r2SCAN+SOC predicts that KGaSe2 (C2/c) has a hole-band spin splitting of 0.00 meV, a spin-splitting parameter α of the valence band of 0.00 eV Å, a spin splitting ΔCB of 0.00 meV and a spin-splitting parameter α of the conduction band of 0.00 eV Å.